Computed values

| Crystal | Symmetry | Functional | Result |
|---|---|---|---|
| Ca3MnNb3N8 | R-3m | r2SCAN meta-GGA | magnetization M 0.00 μB/atom |
| LuRuB4 | Pbam | r2SCAN meta-GGA | ε_2 at 3 eV excluding the intraband (Drude) term 13; ε_2 at 5 eV excluding the intraband (Drude) term 11 |
| LaMgNi2Ge2 | P-3m1 | r2SCAN meta-GGA | 5d-projected electron count per La site in the occupied bands 2.2; band center ε_5d − E_F of occupied La states -2.27 eV; 4f-projected electron count per La site in the occupied bands 0.2; band center ε_4f − E_F of occupied La states -1.59 eV; 3d-projected electron count per Ni site in the occupied bands 8.9; band center ε_3d − E_F of occupied Ni states -1.95 eV |
| Ca6Pt5RhF24 | P-1 | HSE06 hybrid DFT | calculated density 5.80 g/cm^3; decomposition energy (negative if stable) 96 meV atom⁻¹ |